With PET-OMat-S (machine-learned potential), we obtain for Al₅Ga₂P₇ [R3m, no. 160] a conventional cell volume (hexagonal axes, 42 atoms) of 877.0 Å³. Calculations on KNaSiF6 [F-43m] with r²SCAN+rVV10 yield a conventional cell volume (Z = 4) of 487.8 Å³. With r²SCAN+rVV10, we obtain for K2SiC23N(PF6)F6 [P1] a conventional cell volume (Z = 1) of 466.4 Å³ and a volume per atom of 11.66 Å³. Calculations on In₃ScSr₂O₈ [Cm, no. 8] with PBEsol yield a conventional cell volume (28 atoms) of 366.7 Å³. Calculations on Hf3CrPt12 [P4/mmm] with r2SCAN yield a conventional cell volume of 252.8 Å³ and a number of formula units Z of 1. With r2SCAN, we obtain for arsenic [Pm3̄m, no. 221] a conventional cell volume of 19.83 Å³ and a number of atoms in the cell of 1. Calculations on NiNbSi [P4/nmm, no. 129] with rMS-RPBEl yield a conventional cell volume of 80.84 Å³ and a number of formula units Z of 2. Calculations on ScGe2Sb3Te8 [Cm] with rVV10 yield a conventional cell volume (28 atoms) of 889.5 Å³. Calculations on Bi₄Hg₃Sb₂ [P1̄, no. 2] with r²SCAN+rVV10 yield a conventional cell volume (Z = 2) of 552.1 Å³. With r2SCAN, we obtain for RhNb [P4/mmm, no. 123] a conventional cell volume (2 atoms) of 31.47 Å³. Calculations on SrAu2Ga [R-3m] with HSE06 yield a conventional cell volume (hexagonal axes, 12 atoms) of 289.8 Å³. Calculations on FeB2O4 [C2/c] with HSE06 (remark: not the ground state) yield a conventional cell volume of 226.3 Å³ and a number of atoms in the cell of 28. With SevenNet-l3i5 (machine-learned potential), we obtain for LiZn13 [Fm-3c] a conventional cell volume of 1828 Å³ and a number of atoms in the cell of 112. Calculations on Hf₂Ca₂GeCl₅ [Immm, no. 71] with PET-OMat-S (machine-learned potential) yield a conventional cell volume (Z = 2) of 478.6 Å³ and a volume per atom of 23.93 Å³. With r2SCAN, we obtain for PdTi₅ [P4/mmm, no. 123] a conventional cell volume (Z = 1) of 100.4 Å³. With r2SCAN, we obtain for GaNaGe [P4/nmm, no. 129] a conventional cell volume of 128.5 Å³ and a number of atoms in the cell of 6. With PBE, we obtain for Ni₂Pd [I4/mmm, no. 139] a conventional cell volume (6 atoms) of 74.88 Å³. With r2SCAN, we obtain for cesium niobate [P1̄, no. 2] a conventional cell volume (Z = 4) of 382.4 Å³ and a volume per atom of 19.12 Å³. With HSE06, we obtain for DyCa₂O₃ [P3̄m1, no. 164] a conventional cell volume (6 atoms) of 85.41 Å³ and a volume per atom of 14.23 Å³. Calculations on DyPtBi [F-43m] with r2SCAN yield a conventional cell volume (Z = 4) of 302.9 Å³. With rev-vdW-DF2, we obtain for GaSbTe [Pmc2₁, no. 26] a conventional cell volume of 399.6 Å³ and a number of formula units Z of 4. Calculations on AcLa₃N₂Te₃ [Cm, no. 8] with r²SCANh yield a conventional cell volume of 538.9 Å³ and a number of atoms in the cell of 18. With MACE-MPA-0 (machine-learned potential), we obtain for HfLiNO [Pmmn, no. 59] a conventional cell volume (Z = 2) of 86.04 Å³ and a volume per atom of 10.76 Å³. With r2SCAN, we obtain for LaGaSe2 [Pmc21] a conventional cell volume of 200.4 Å³ and a number of formula units Z of 2. With PBEsol, we obtain for CuLi₂SbS₄ [I4̄, no. 82] a conventional cell volume (16 atoms) of 328.0 Å³ and a volume per atom of 20.50 Å³. Calculations on LiLuS2 [R-3m] with r2SCAN yield a conventional cell volume (hexagonal axes, Z = 3) of 232.7 Å³. With r²SCAN-L, we obtain for Sn₂Cu₂Ca [C2/m, no. 12] a conventional cell volume (Z = 2) of 213.2 Å³. Calculations on CdFe₂Y₃ [P4/mmm, no. 123] with PET-OMat-S (machine-learned potential) yield a conventional cell volume of 129.0 Å³ and a number of formula units Z of 1. Calculations on Zn₂Cd₃S₃Te₂ [I4̄m2, no. 119] with r2SCAN yield a conventional cell volume of 531.1 Å³ and a number of formula units Z of 2. Calculations on Fe₃Co₂ [C2/m, no. 12] with MEAM (force field) yield a conventional cell volume of 115.1 Å³ and a number of atoms in the cell of 10. Calculations on V3Pd12Ga [P-6m2] with PBE yield a conventional cell volume of 237.3 Å³ and a number of formula units Z of 1. With r²SCAN+U, we obtain for MoTiGdNaO₆ [P2₁, no. 4] a conventional cell volume of 231.0 Å³ and a number of formula units Z of 2.